{"compound": "Ru2Co2CuAl3", "space_group": "P2/m", "method": "DFT-PBE", "unit-cell volume [Å³]": 100.4, "number of formula units Z": 1, "volume per atom [Å³]": 12.55}
{"compound": "monoclinic Sn₃GeO₄", "space_group": "Cm", "method": "DFT (LDA)", "unit cell volume [Å³]": 250.9, "number of atoms in the cell": 16}
{"compound": "hexagonal CdO", "space_group": "P6₃/mmc", "method": "PET-OMat-S (machine-learned potential)", "unit cell volume [Å³]": 64.30, "number of atoms in the cell": 4}
{"compound": "delafossite FeCuO₂", "space_group": "R3̄m", "method": "r2SCAN+U", "unit-cell volume (hexagonal axes, 12 atoms) [Å³]": 137.0}